{"formula": "CrMoO(PO4)", "sg": "C2/c", "xc": "r²SCAN+rVV10", "net magnetic moment [μB per formula unit]": 1.00}
{"formula": "CrTaO5", "sg": "P4/n", "xc": "r²SCAN+U+rVV10", "total spin moment per formula unit [μB]": 1.00}